Ca2AlMoO5 (Cc) by r2SCAN meta-GGA -> average on-site plus induced spin moment μs per Mo 2.7 μ_B
Ba3Sb2O (Pbam) by r2SCAN with spin–orbit coupling (remark: The undoped crystal's own electrons and holes change the coefficient by 10 μV/K or more up to 10¹⁸ per cm³ at 600 K and up to 10¹⁹ at 900 K, and the second set's often at heavier doping and lower temperature too. Those values, of which some even have their sign reversed, hang on the gap, and on giving electrons and holes the same relaxation time. r2SCAN usually makes a gap too narrow. HSE06 gives these bands a gap of 0.90 eV) -> Seebeck coefficient S of the undoped material at 300 K -225 uV/K, Seebeck coefficient S of the undoped material at 600 K -123 uV/K